Simulation summary

HfNi2Zn in P4/mmm, tetragonal; DFT (PBEsol); unit cell volume (4 atoms) 54.48 Å³; volume per atom 13.62 Å³
Ta2NiS5 in Cmcm, orthorhombic; r2SCAN meta-GGA; unit cell volume (Z = 4) 667.5 Å³